Computed values

FrMgBr3 in P63/mmc; r2SCAN+rVV10 shifted to the HSE06 gap; n(0) 1.80; high-frequency dielectric constant ε∞ 3.23; real refractive index (589 nm) 1.83; Δn (long-wavelength limit) 0.002; birefringence (λ = 589 nm) 0.002; Abbe coefficient 39
TlYHgS3 in Cmcm; r2SCAN+rVV10 shifted to the HSE06 gap; n(0) 2.64; high-frequency dielectric constant ε∞ 6.99; real refractive index (589 nm) 2.90; Δn (long-wavelength limit) 0.272; birefringence (λ = 589 nm) 0.309; E_onset (direct absorption, α = 1/μm) 2.61 eV
Br2O2Rb2 in P-3m1; r2SCAN+rVV10 shifted to the HSE06 gap; n(0) 1.56; high-frequency dielectric constant ε∞ 2.43; real refractive index (589 nm) 1.60; Δn (long-wavelength limit) 0.045; birefringence (λ = 589 nm) 0.034; Abbe coefficient 15
Ca3PuN4 in P2/c; r2SCAN shifted to the HSE06 gap; n(0) 2.71; high-frequency dielectric constant ε∞ 7.33; real refractive index (589 nm) 2.84; Δn (long-wavelength limit) 0.317; birefringence (λ = 589 nm) 1.289; E_onset (direct absorption, α = 1/μm) 1.79 eV
rubidium lithium rhodium fluoride (Rb2LiRhF6) in Fm-3m; r2SCAN shifted to the HSE06 gap; n(0) 1.58; high-frequency dielectric constant ε∞ 2.49; real refractive index (589 nm) 1.59; Abbe coefficient 63; E_onset (direct absorption, α = 1/μm) 4.64 eV; calculated blueshift of the absorption onset from the bandgap 0.24 eV
calcium gallium arsenide (CaGa2As2) in P2/m; r2SCAN shifted to the HSE06 gap; n(0) 3.39; high-frequency dielectric constant ε∞ 11.5; real refractive index (589 nm) 4.11; Δn (long-wavelength limit) 0.047; birefringence (λ = 589 nm) 0.096; E_onset (direct absorption, α = 1/μm) 1.41 eV
rubidium copper bromide (Rb2CuBr7) in I4/mmm; r2SCAN+rVV10 shifted to the HSE06 gap; n(0) 2.86; high-frequency dielectric constant ε∞ 8.20; Δn (long-wavelength limit) 0.457; birefringence (λ = 589 nm) 2.174; E_onset (direct absorption, α = 1/μm) 1.11 eV
CrO(AsO4) in P21/c; r2SCAN+U+rVV10 shifted to the HSE06 gap; n(0) 2.13; high-frequency dielectric constant ε∞ 4.54; real refractive index (589 nm) 2.22; Δn (long-wavelength limit) 0.075; birefringence (λ = 589 nm) 0.061; Abbe coefficient 16
strontium actinium protactinium nitride (Sr2Ac3PaN6) in C2/m; r2SCAN shifted to the HSE06 gap; n(0) 2.63; high-frequency dielectric constant ε∞ 6.93; real refractive index (589 nm) 2.89; Δn (long-wavelength limit) 0.087; birefringence (λ = 589 nm) 0.237; E_onset (direct absorption, α = 1/μm) 1.77 eV
calcium iron rhenium oxide (Ca3Fe2Re2O12) in P1; r2SCAN+U shifted to the HSE06 gap; n(0) 2.86; high-frequency dielectric constant ε∞ 8.17; real refractive index (589 nm) 2.11; Δn (long-wavelength limit) 0.294; birefringence (λ = 589 nm) 0.470; E_onset (direct absorption, α = 1/μm) 1.09 eV
CuBe2GaSe4 in I-42m; r2SCAN shifted to the HSE06 gap; n(0) 2.54; high-frequency dielectric constant ε∞ 6.46; real refractive index (589 nm) 2.70; Δn (long-wavelength limit) 0.014; birefringence (λ = 589 nm) 0.006; Abbe coefficient 11
ZnMn4F10 in R-3m; r2SCAN+U shifted to the HSE06 gap; n(0) 1.55; high-frequency dielectric constant ε∞ 2.41; real refractive index (589 nm) 1.56; Δn (long-wavelength limit) 0.003; birefringence (λ = 589 nm) 0.003; Abbe coefficient 73
lead indium chromium fluoride (PbInCrF6) in P-31c; r2SCAN+U shifted to the HSE06 gap; n(0) 1.83; high-frequency dielectric constant ε∞ 3.35; real refractive index (589 nm) 1.90; Δn (long-wavelength limit) 0.049; birefringence (λ = 589 nm) 0.060; Abbe coefficient 15
Br2SiY2 in P-3m1; r2SCAN+rVV10 shifted to the HSE06 gap; n(0) 3.50; high-frequency dielectric constant ε∞ 12.2; real refractive index (589 nm) 1.97; Δn (long-wavelength limit) 1.169; birefringence (λ = 589 nm) 1.496; E_onset (direct absorption, α = 1/μm) 0.83 eV
FLiN8Si4Sr4 in P4nc; r2SCAN shifted to the HSE06 gap; n(0) 2.00; high-frequency dielectric constant ε∞ 4.02; real refractive index (589 nm) 2.05; Δn (long-wavelength limit) 0.002; birefringence (λ = 589 nm) 0.003; Abbe coefficient 31
K2PbCoO4 in I-4; r2SCAN+U shifted to the HSE06 gap; n(0) 2.12; high-frequency dielectric constant ε∞ 4.49; real refractive index (589 nm) 2.37; Δn (long-wavelength limit) 0.025; birefringence (λ = 589 nm) 0.418; E_onset (direct absorption, α = 1/μm) 1.36 eV
CrKO5P2S2 in C2; r2SCAN shifted to the HSE06 gap; n(0) 1.75; high-frequency dielectric constant ε∞ 3.05; real refractive index (589 nm) 1.78; Δn (long-wavelength limit) 0.112; birefringence (λ = 589 nm) 0.143; Abbe coefficient 26
dysprosium oxymolybdate in C2/c; r2SCAN shifted to the HSE06 gap; n(0) 2.14; high-frequency dielectric constant ε∞ 4.57; real refractive index (589 nm) 2.20; Δn (long-wavelength limit) 0.102; birefringence (λ = 589 nm) 0.117; Abbe coefficient 25
Na4BaCl6 in Cmcm; r2SCAN+rVV10 shifted to the HSE06 gap; n(0) 1.64; high-frequency dielectric constant ε∞ 2.69; real refractive index (589 nm) 1.66; Δn (long-wavelength limit) 0.016; birefringence (λ = 589 nm) 0.017; Abbe coefficient 49
potassium bismuth indium bromide (K2BiInBr6) in R3; r2SCAN+rVV10 shifted to the HSE06 gap; n(0) 2.11; high-frequency dielectric constant ε∞ 4.45; real refractive index (589 nm) 2.41; Δn (long-wavelength limit) 0.008; birefringence (λ = 589 nm) 0.052; E_onset (direct absorption, α = 1/μm) 2.23 eV
BrIRh2Te2 in Cm; r2SCAN+rVV10 shifted to the HSE06 gap; n(0) 3.45; high-frequency dielectric constant ε∞ 11.9; real refractive index (589 nm) 4.46; Δn (long-wavelength limit) 0.486; birefringence (λ = 589 nm) 1.171; E_onset (direct absorption, α = 1/μm) 1.43 eV
calcium zinc oxysulfide in Cmc21; r2SCAN shifted to the HSE06 gap; n(0) 2.05; high-frequency dielectric constant ε∞ 4.21; real refractive index (589 nm) 2.11; Δn (long-wavelength limit) 0.108; birefringence (λ = 589 nm) 0.123; Abbe coefficient 24
TlPb2AlF8 in P-1; r2SCAN shifted to the HSE06 gap; n(0) 1.74; high-frequency dielectric constant ε∞ 3.02; real refractive index (589 nm) 1.77; Δn (long-wavelength limit) 0.039; birefringence (λ = 589 nm) 0.043; Abbe coefficient 35
gadolinium ruthenium oxide (Gd2RuO6) in C2/c; r2SCAN shifted to the HSE06 gap; n(0) 2.34; high-frequency dielectric constant ε∞ 5.50; real refractive index (589 nm) 2.54; Δn (long-wavelength limit) 0.142; birefringence (λ = 589 nm) 0.198; E_onset (direct absorption, α = 1/μm) 2.35 eV